Calculated properties

When Na3Mg(CO3)(PO4) [P21/m] (at 300 K) is calculated with r2SCAN, the 50% thermal conductivity accumulation frequency is 63 1/cm and the 90% thermal conductivity accumulation frequency is 207 1/cm.

When CaPd4In6 [I-42m] is calculated with r2SCAN, the bulk modulus K is 86 GPa.